First-principles data

Calculations on Ta2Ga3 [C2/m, #12] with r2SCAN meta-GGA yield a g(EF) of 0.38 per eV per atom.